First-principles data

| Crystal | Symmetry | Case | Theory | Remark | Result |
|---|---|---|---|---|---|
| film of VSi₂ on BAs(001) | - | - | r2SCAN | - | interfacial energy 1.58 J m⁻² |
| lanthanum ruthenium platinum silicide La₂RuPtSi₆ | Amm2, no. 38 | - | r2SCAN | - | bulk modulus B0 122 GPa |
| Mg2Al2Se4S | P-3m1 | - | r2SCAN+rVV10 | - | cv at 298 K 0.451 J g⁻¹ K⁻¹ |
| rhombohedral perovskite lanthanum aluminate | - | pair made of a silicon-for-aluminum substitution and a lanthanum vacancy defect | HSE06 | the host may rearrange around Si_Al–v_La(0) | association energy (neutral pair from neutral constituents, positive = bound) 5.01 eV |